{"formula": "tetragonal FeNi2Ge", "sg": "P4/mmm, #123", "xc": "DFT (PBE)", "remark": "not the ground state", "unit cell volume (4 atoms) [Å³]": 46.90, "volume per atom [Å³]": 11.73}
{"formula": "cubic Ta", "sg": "Im-3m, #229", "xc": "WC", "unit cell volume (2 atoms) [Å³]": 35.50}
{"formula": "trigonal Pt3Pb3Se5Te", "sg": "P3m1, #156", "xc": "DFT (PBEsol)", "unit cell volume (Z = 1) [Å³]": 279.7}
{"formula": "orthorhombic CO2", "sg": "Pbcn, #60", "xc": "HSE06+D3", "remark": "doubtful: two programs disagree under rVV10", "unit cell volume [Å³]": 187.4, "number of atoms in the cell": 12, "volume per atom [Å³]": 15.62}
{"formula": "LaNi2B2C", "sg": "I4/mmm", "xc": "DFT (PBEsol)", "unit cell volume [Å³]": 136.5, "number of formula units Z": 2}
{"formula": "trigonal MgHg2Zn3O6", "sg": "P3m1, #156", "xc": "r2SCANh", "unit cell volume (12 atoms) [Å³]": 159.9, "volume per atom [Å³]": 13.32}
{"formula": "orthorhombic BaSnNbN3", "sg": "Pna21, #33", "xc": "r2SCAN meta-GGA", "unit cell volume (24 atoms) [Å³]": 469.4}
{"formula": "tetragonal CsReS4", "sg": "I41/amd, #141", "xc": "MACE-MPA-0 (machine-learned potential)", "unit cell volume (Z = 4) [Å³]": 827.5}
{"formula": "KO2F2", "sg": "C2/m", "xc": "DFT (PBEsol)", "unit cell volume [Å³]": 172.5, "number of formula units Z": 2}
{"formula": "tetragonal Mg4Cu", "sg": "P4/nbm, #125", "xc": "r2SCAN meta-GGA", "unit cell volume (10 atoms) [Å³]": 209.6, "volume per atom [Å³]": 20.96}
{"formula": "tetragonal SrWO4", "sg": "I-42m, #121", "xc": "r2SCAN meta-GGA", "unit cell volume (12 atoms) [Å³]": 195.0}
{"formula": "hexagonal CaCuAl", "sg": "P-6m2, #187", "xc": "r2SCAN meta-GGA", "unit cell volume [Å³]": 63.96, "number of atoms in the cell": 3}
{"formula": "A15 Ta3Si", "sg": "Pm-3n", "xc": "DFT (PBEsol)", "unit cell volume (Z = 2) [Å³]": 130.3, "volume per atom [Å³]": 16.29}
{"formula": "orthorhombic CsSnI3", "sg": "Pnma, #62", "xc": "r2SCAN meta-GGA", "unit cell volume (Z = 4) [Å³]": 910.4}
{"formula": "monoclinic BiP2O6F", "sg": "P21/c, #14", "xc": "r2SCAN+rVV10", "unit cell volume [Å³]": 524.4, "number of atoms in the cell": 40}
{"formula": "triclinic C6H3I2NSe3", "sg": "P-1, #2", "xc": "HSE06+D3", "unit cell volume [Å³]": 584.3, "number of atoms in the cell": 30}